Calculated properties

## WIr3Co2 (C2/m), -2.25% uniaxial strain along [001]
BEEF-vdW results
net moment: 0.42 μB per atom

## Mn2RhSi (I-4m2)
r²SCAN results
net moment: 0.00 μB per atom